{"formula": "Y2Te5O13", "sg": "P-1", "xc": "G0W0 from r²SCAN, before the exciton", "computed band gap by G0W0, before the exciton [eV]": 4.93}